Calculated properties

| crystal | symmetry | system | method | remark | result |
|---|---|---|---|---|---|
| Ge2O3 | R-3 | - | r²SCAN | - | crystal density 4.62 g/cm3; signed distance to the hull of all other phases (positive above) 80 meV/atom; E_coh 4.81 eV atom⁻¹ |
| Ni5O8 | R-3m | - | r2SCAN+U | - | effective density of states in the valence band at room temperature 1.2e+20 cm⁻³; energy separation to the next valence band of the same spin 0.00 eV; absolute energy difference between the majority- and minority-spin VBMs 0.27 eV |
| CuNiYLa | Amm2 | - | PET-OMat-S (machine-learned potential) | - | lowest q = 0 optical phonon frequency ν_opt (minus sign if imaginary) 88.75 cm^-1 |
| scandium tantalate (ScTaO4) | Pnc2 | N incorporated on the O sublattice (NO), site 4c at 0.34 0.74 0.56 | HSE | further charges may be stable | (3+/2+) CTL above the VBM 1.37 eV; (3+/2+) CTL below the CBM 3.87 eV; (2+/1−) CTL above the VBM 1.84 eV; (2+/1−) CTL below the CBM 3.40 eV |